| formula | symmetry | theory | result |
|---|---|---|---|
| trigonal AgF₆NiSc | P3̄1c | hybrid DFT (HSE06) | largest absolute integrated magnetization in any Ni atomic sphere 1.76 Bohr magnetons |
| PaSe2S | P21/m | hybrid DFT (HSE06) | largest absolute integrated magnetization in any Pa atomic sphere 0.19 Bohr magnetons |